With GFN1-xTB (tight binding), we obtain for SnSi3 (space group No. 156) a cell volume of 387.6 Å³, a number of formula units Z of 4 and a volume per atom of 24.22 Å³.
Calculations on LaYInGa (space group No. 216) with MACE-MPA-0 (machine-learned potential) yield a cell volume (Z = 4) of 433.0 Å³ and a volume per atom of 27.06 Å³.
Calculations on LaC6 (space group No. 191) with DFT-PBEsol yield a cell volume of 77.28 Å³ and a number of formula units Z of 1.
Calculations on SiC3 (space group No. 115) with PET-MAD-S 1.6 (machine-learned potential) yield a cell volume (Z = 1) of 31.82 Å³.